TiSi$_2$N$_4$ (space group Pnma) by PET-MAD, harmonic, at constant volume, on a structure that the potential relaxed and DFT didn't → lattice specific heat C$_v$ at 298 K (harmonic phonons, ML potential) 105.0 J/(mol K)
TaCoSi2 (space group Cmce) by PET-MAD, harmonic, at constant volume, on a structure that the potential relaxed and DFT didn't → lattice specific heat C$_v$ at 298 K (harmonic phonons, ML potential) 87.2 J/(mol K)
Ag$_5$Ti$_3$Sr (space group Cmcm) by PET-MAD, harmonic, at constant volume, on a structure that the potential relaxed and DFT didn't → lattice specific heat C$_v$ at 298 K (harmonic phonons, ML potential) 215.1 J/(mol K)
Zn$_3$Cd$_2$O$_5$ (space group Cmc2$_1$) by PET-MAD, harmonic, at constant volume, on a structure that the potential relaxed and DFT didn't → lattice specific heat C$_v$ at 298 K (harmonic phonons, ML potential) 208 J/(mol K)
Y2IrO5 (space group C2/m) by PET-OMat, harmonic, at constant volume, on a structure that the potential relaxed and DFT didn't → lattice specific heat C$_v$ at 298 K (harmonic phonons, ML potential) 158.4 J/(mol K)
VSr$_3$Sb$_3$ (space group C2/m) by PET-OMat, harmonic, at constant volume, on a structure that the potential relaxed and DFT didn't → lattice specific heat C$_v$ at 298 K (harmonic phonons, ML potential) 170.1 J/(mol K)
Ti$_3$HfN$_4$ (space group Cmmm) by a learned potential, harmonic, at constant volume, without any electrons' part, on a structure that the potential relaxed and DFT didn't → lattice specific heat C$_v$ at 298 K (harmonic phonons, ML potential) 148.0 J/(mol K)
Au$_2$PtHfSr (space group P2$_1$/m) by PET-MAD, harmonic, at constant volume, on a structure that the potential relaxed and DFT didn't → lattice specific heat C$_v$ at 298 K (harmonic phonons, ML potential) 122.5 J/(mol K)